Calculated properties

With r2SCAN with HSE06's opening, we obtain for the amorphous-SiO2/mostly crystalline HfO2 interface with an oxide layer of La and Dy in a 75:25 ratio (remark: a learned potential made the glass; 4f levels left out) a calculated electronic band gap of the slab model of 5.053 eV.